DFT results

When GdY7O12 [I212121] is calculated with DFT-r2SCAN, the net magnetic moment is 0.3 μB per atom.